Simulation summary

r²SCAN run on Cs₃NaZn₂Sn₂ (space group Pm) finished: formation energy = -0.21 eV/atom
r²SCAN run on Mg₃ZnO₄ (space group Pmmm) finished: energy above hull = 23 meV/atom, cohesive energy = 4.86 eV/atom, density = 4.47 g/cm³
HSE run on GdI3 (space group C2/m) finished: computed least direct gap = 3.51 eV, computed band gap with spin-orbit coupling = 3.03 eV
r²SCAN run on SrYO (space group P1̄) finished: lattice constant a = 3.997 Å, lattice constant b = 7.842 Å, lattice constant c = 12.80 Å
r2SCAN + SOC run on chalcopyrite Ga₂AsP finished: undoped Seebeck coefficient (a, 900 K) = -369 μV/K, undoped Seebeck coefficient (c, 900 K) = -309 μV/K
r²SCAN run on Rb3KTc2O8 (space group P-3m1) finished: site moments (Tc) = 0.41 μB
r²SCAN run on Ce₂AmO₆ (space group P3̄m1) finished: interband ε2 (3 eV) = 7.9, interband ε2 (5 eV) = 4.4
r²SCAN run on (1 1 1)-oriented C15b YMgNi₄ surface, terminated by a half layer of Ni, with Y beneath finished: work function = 3.10 eV